formula & space group & theory & remark & result \\
\hline
C6H6CoNO3P & P-1, #2 & r2SCAN+rVV10 & - & stiffness matrix element C44 7.0 GPa; stiffness matrix element C55 7.9 GPa; stiffness matrix element C66 12.2 GPa; stiffness matrix element C14 3.5 GPa; stiffness matrix element C15 2.8 GPa; stiffness matrix element C16 -1.4 GPa \\
La4Cu3MoO12 & P21/m & DFT (r2SCAN) & - & stiffness matrix element C44 50.7 GPa; stiffness matrix element C55 45.3 GPa; stiffness matrix element C66 48.0 GPa; stiffness matrix element C15 -0.7 GPa; stiffness matrix element C25 0.0 GPa; stiffness matrix element C35 -0.3 GPa \\
AlCa2Pt2 & C2/c, #15 & DFT (r2SCAN) & - & stiffness matrix element C46 2.4 GPa \\
La2Cu2Sn & Cmmm & DFT (r2SCAN) & - & stiffness matrix element C11 106 GPa; stiffness matrix element C12 48.0 GPa; stiffness matrix element C13 57.4 GPa; stiffness matrix element C22 95.4 GPa; stiffness matrix element C23 47.2 GPa; stiffness matrix element C33 76.6 GPa \\
cubic antiperovskite OSnSr3 & - & r2SCAN+rVV10 & - & stiffness matrix element C11 103 GPa; stiffness matrix element C12 24.7 GPa; stiffness matrix element C44 43.2 GPa \\
CeK3Se6Y2 & C2/m, #12 & r2SCAN+rVV10 & - & stiffness matrix element C46 9.8 GPa \\
Cu2SZr4 & C2/m, #12 & DFT (r2SCAN) & - & stiffness matrix element C44 49.7 GPa; stiffness matrix element C55 62.6 GPa; stiffness matrix element C66 75.3 GPa; stiffness matrix element C15 4.7 GPa; stiffness matrix element C25 11.6 GPa; stiffness matrix element C35 -3.9 GPa \\
AuCa2Sn2 & C2/m, #12 & DFT (r2SCAN) & - & stiffness matrix element C11 98.3 GPa; stiffness matrix element C12 29.1 GPa; stiffness matrix element C13 32.7 GPa; stiffness matrix element C22 105 GPa; stiffness matrix element C23 41.3 GPa; stiffness matrix element C33 87.6 GPa \\
Ge3W5 & I4/mcm, #140 & DFT (r2SCAN) & - & stiffness matrix element C11 411 GPa; stiffness matrix element C12 214 GPa; stiffness matrix element C13 172 GPa; stiffness matrix element C33 375 GPa; stiffness matrix element C44 81.3 GPa; stiffness matrix element C66 115 GPa \\
Al2GeNi5 & I4/mmm, #139 & DFT (r2SCAN) & - & stiffness matrix element C11 279 GPa; stiffness matrix element C12 112 GPa; stiffness matrix element C13 177 GPa; stiffness matrix element C33 218 GPa; stiffness matrix element C44 124 GPa; stiffness matrix element C66 86.6 GPa \\
Rb3ScF6 & Fm-3m & DFT (r2SCAN) & elastically unstable & stiffness matrix element C11 84.4 GPa; stiffness matrix element C12 10.7 GPa; stiffness matrix element C44 -8.3 GPa \\
Ge2LaPt5 & Immm, #71 & DFT (r2SCAN) & - & stiffness matrix element C11 216 GPa; stiffness matrix element C12 133 GPa; stiffness matrix element C13 126 GPa; stiffness matrix element C22 346 GPa; stiffness matrix element C23 141 GPa; stiffness matrix element C33 244 GPa \\